PET-OMat-S (machine-learned potential) predicts that InAl3As3P (No. 156) has a unit-cell volume of 193.7 Å³, a number of formula units Z of 1 and a volume per atom of 24.21 Å³.

GGA-PBEsol predicts that FeNi7 (P-6m2) has a unit-cell volume of 84.01 Å³, a number of atoms in the cell of 8 and a volume per atom of 10.50 Å³.

r2SCAN+rVV10 gives Na2PbAt4 (No. 65) a unit-cell volume of 560.1 Å³ and a number of formula units Z of 2.

r2SCAN+rVV10 gives Rb2KSbS4 (No. 121) a unit-cell volume of 485.1 Å³ and a number of formula units Z of 2.

r²SCAN gives Na11Te4F3 (No. 107) a unit-cell volume (36 atoms) of 810.0 Å³.

r²SCAN predicts that SrY12Co6 (No. 204) has a unit-cell volume (38 atoms) of 989.5 Å³.

GGA-PBEsol predicts that LaAuS2 (R-3m) has a unit-cell volume (hexagonal axes, Z = 3) of 362.9 Å³.

MACE-MPA-0 (machine-learned potential) gives Sc2GaAlN4 (No. 123) a unit-cell volume of 84.37 Å³, a number of formula units Z of 1 and a volume per atom of 10.55 Å³.

GGA-PBEsol gives Ag4In (C2/m) a unit-cell volume (Z = 2) of 175.2 Å³.

BLYP gives C15 CaAl2 a unit-cell volume of 532.8 Å³ and a number of atoms in the cell of 24.

r²SCAN predicts that Mn4AsTe3 (No. 215) has a unit-cell volume (8 atoms) of 233.8 Å³.

HSE gives ZrRh2Cu (No. 123) a unit-cell volume of 58.73 Å³ and a number of formula units Z of 1.

HSE gives WN2 (No. 166) a unit-cell volume (hexagonal axes) of 86.52 Å³ and a number of atoms in the cell of 9.

MACE-MPA-0 (machine-learned potential) predicts that Ba2AgCd4Al3 (No. 115) has a unit-cell volume of 267.3 Å³, a number of formula units Z of 1 and a volume per atom of 26.73 Å³.

DFT-LDA gives GaAlP2 (No. 160) a unit-cell volume (hexagonal axes, 12 atoms) of 241.1 Å³ and a volume per atom of 20.09 Å³.

PET-MAD-S 1.6 (machine-learned potential) predicts that Sc5YN6 (No. 10) has a unit-cell volume (Z = 1) of 142.0 Å³.